Simulation summary

Formula  Space group  Theory  Remark  Total spin moment [μB per formula unit]
triclinic MgP4O6Cl10  P-1  r2SCAN+rVV10  -  0.00
tetragonal NiCo3Fe4  P4/mmm  DFT-PBE  -  16.92
cubic RuMg2H6  Fm-3m  DFT-r2SCAN  -  0.00
cubic PtBiSe  P213  r2SCAN+rVV10  -  0.00
CaCu3Ge4O12  Im-3  r2SCAN+U  -  3.0
Ag2MnSO6  R3  DFT-HSE06  another spin order may be lower  3.0
Sc4C2Br5  C2/m  r2SCAN+rVV10  -  0.00
orthorhombic MoMnTi  Imma  PBEsol+SOC  another spin order may be lower  0.83
orthorhombic SnSr4Si3  Pmm2  DFT-r2SCAN  -  0.00
cubic MoTi3  Fm-3m  DFT-r2SCAN  -  2.66
tetragonal Ta2Ti2SrBa2KO12  P-4m2  DFT-r2SCAN  -  0.00
orthorhombic BiPrSe3  Cmcm  DFT-HSE06  another spin order may be lower  2.0